We ran r2SCAN on SrIn2F6 (C2/c) and found that its average volume per atom is 20.3 Å³ per atom.
We ran HSEsol on Ti2Ta2Ru2Co3Ni3 (R3m, no. 160) ((1+1) SL) and found that its average volume per atom is 12.6 Å³ per atom.
We ran r2SCAN on BaMgAu2Zn (F222, no. 22) (F222-ordered) and found that its average volume per atom is 23.9 Å³ per atom.
We ran r2SCAN on BaCa2O3 (P2_1/m, no. 11) and found that its average volume per atom is 16.0 Å³ per atom.
We ran vdW-DF3-opt1 on Kr (krypton) (Fm-3m, no. 225) and found that its average volume per atom is 42.1 Å³ per atom.
When MgSc3Ir2 (P4/mmm, no. 123) is calculated with HISS+SOC, the average volume per atom is 19.5 Å³ per atom.
We ran r2SCAN on Sc2FeVO6 (R3, no. 146) (-0.8% isotropic strain within the (0001) plane) (remark: doubtful: the run may have ended in a false, metastable or unconverged electronic or spin state) and found that its average volume per atom is 10.7 Å³ per atom.
We ran r2SCAN+D3(BJ) on ScSb3Se4TeS (Pm, no. 6) and found that its average volume per atom is 27.3 Å³ per atom.